Simulation summary

tetragonal ScZrN2 (space group No. 123) | phonons alone in r2SCAN, at 300 K | electronic mean free path ℓ at room temperature from r²SCAN, with any spin–orbit coupling correction included: 10.7 nm | phonon contribution to the electrical resistivity at room temperature: 10.69 micro-ohm cm
tetragonal copper dialuminide (space group No. 123) | phonons alone in r2SCAN, at 300 K | electronic mean free path ℓ at room temperature from r²SCAN, with any spin–orbit coupling correction included: 20.4 nm | phonon contribution to the electrical resistivity at room temperature: 5.89 micro-ohm cm [expt.: CuAl2 (body-centered tetragonal, I4/mcm): resistivity = 8 μΩ cm]
tetragonal Ta5As4 (space group No. 87) | the Boltzmann equation for a metal (on r2SCAN's electron-phonon coupling, with PBEsol's spin-orbit correction) | electronic mean free path ℓ at room temperature from r²SCAN, with any spin–orbit coupling correction included: 5.6 nm | phonon contribution to the electrical resistivity at room temperature: 64.67 micro-ohm cm | electrical resistivity of a square nanowire 8 nm wide at room temperature (r2SCAN, with any SOC correction): 55.8 micro-ohm cm | electron transport relaxation time τ_tr at room temperature (Drude model, r2SCAN, incl. any SOC correction): 14.1 fs | r2SCAN electrical resistivity anisotropy ratio (max/min, including any SOC correction): 2.76 | lowest principal value of ρ_e-ph at room temperature from r2SCAN with any correction for spin-orbit interaction: 37.19 micro-ohm cm
orthorhombic La2NiN (space group No. 63) | phonons alone in r2SCAN, at 300 K | electronic mean free path ℓ at room temperature from r²SCAN, with any spin–orbit coupling correction included: 3.8 nm | r2SCAN electron-phonon resistivity at room temperature, SOC-corrected where applicable: 51.48 micro-ohm cm